First-principles data

We ran r2SCAN meta-GGA on Cr3 Mn1 Ta4 (P4/mmm) and found that its volume of the unit cell (8 atoms) is 117.2 Å³.